Ho₃Co₂Ge₄ (C2/m) by DFT (r2SCAN) => volume per atom 18.4 Å³/atom
Ti₂Al₀.₂₅In₀.₇₅C (P6₃/mmc), random solid solution by DFT (r2SCAN) => E_mix 3.6 meV per atom, interaction parameter of mixing Ω_mix 0.078 eV per shared site, mass per unit volume 5.66 g cm⁻³, volume in excess of the Vegard's law prediction 0.0 %
Ag₂CdSiTe₃Se (Cm) by r2SCAN+rVV10 => E above hull 41 meV per atom, E_coh 3.07 eV per atom, mass per unit volume 5.77 g cm⁻³, SOC-corrected formation energy -0.223 eV per atom
Y₂Mn₃Si₅ (P4/mnc) by DFT (r2SCAN) => formation energy per atom -0.58 eV per atom
Al₀.₃₄Ti₀.₁₃Te₀.₅₃O₁.₈₃ glass by r2SCAN+rVV10 (remark: a learned potential made the glass; this method failed its lab check; its conductivities tend to be low) => κAF(300 K) 0.649 W/(m·K), thermal diffusivity D at T = 300 K 0.302 mm²/s
KVTeO₅ (P2₁/c) by DFT (r2SCAN) => band gap pressure coefficient -46.4 meV/GPa, computed band gap volume deformation potential 1.38 eV, computed dE_g^dir/d ln V 1.43 eV, bulk modulus 29.7 GPa
NbFeSb half-Heusler, p-type conduction by r2SCAN with spin–orbit coupling (remark: The undoped crystal's own electrons and holes change the coefficient by 10 μV/K or more up to 10¹⁸ per cm³ at 600 K and up to 10¹⁹ at 900 K, and the second set's often at heavier doping and lower temperature too. Those values, of which some even have their sign reversed, hang on the gap, and on giving electrons and holes the same relaxation time. HSE06 gives these bands a gap of 1.25 eV) => Seebeck coefficient at 900 K and a carrier concentration of 1e+18 cm⁻³ -97 uV/K, Seebeck coefficient at 900 K and a carrier concentration of 1e+19 cm⁻³ 422 uV/K, Seebeck coefficient at 900 K and a carrier concentration of 1e+20 cm⁻³ 422 uV/K, Seebeck coefficient at 900 K and a carrier concentration of 1e+21 cm⁻³ 233 uV/K
KNa₂Pu₂O₇ (Cmcm) by DFT (r2SCAN) => total spin moment (SOC included) 4.70 μB per formula unit
Ba2CaIn2P4 (C2/m), at 600 K by r2SCAN+rVV10 => lattice thermal conductivity κL 1.2 W/(m·K), phonon thermal conductivity of the isotopically pure crystal 1.2 W/(m·K), lattice contribution to the thermal conductivity with 100 nm grains 0.96 W/(m·K), lattice contribution to the thermal diffusivity 0.77 mm²/s, isochoric heat capacity per unit volume 1.52 MJ/(m³ K), heat-capacity-weighted anharmonic linewidth-to-frequency ratio in percent 5.1
ZrTi₄Te₈ (R-3m) by r2SCAN+rVV10 => Zr 4d orbital occupancy per atom 3.0, centroid of the occupied Zr 4d PDOS (EF = 0) -3.34 eV, Ti 3d orbital occupancy per atom 2.9, centroid of the occupied Ti 3d PDOS (EF = 0) -2.22 eV, Te 5s orbital occupancy per atom 1.8, centroid of the occupied Te 5s PDOS (EF = 0) -11.65 eV
α-Bi2O3 (P21/c), interstitial O by r2SCAN with HSE06 band edges => zero-phonon line for electron capture in charge state +2 2.17 eV, relaxation energy for electron capture in charge state +2 0.78 eV, average phonon energy ⟨ħω⟩ for electron trapping at a defect of charge +2 51 meV, lower limit of the Huang-Rhys parameter for electron capture at q = +2 15.3, classical electron capture barrier for charge state +2 0.63 eV, peak emission energy Eem for electron capture at charge +2 (if radiative) 1.40 eV
Au3Ag (Pmm2) by DFT (r2SCAN) => DOS within ~0.2 eV of EF 0.298 states/eV per atom, mean magnitude of the group velocity on the Fermi surface 11.88 10⁵ m/s, unscreened plasma energy averaged over polarisation directions 8.423 eV, (ρλ)_avg over directions 9.289 10⁻¹⁶ Ω m²